Simulation summary

- hexagonal LaN (P6₃/mmc, No. 194): PET-MAD-S 1.6 (machine-learned potential) (remark: doubtful) energy relative to the wurtzite structure 224.0 meV/atom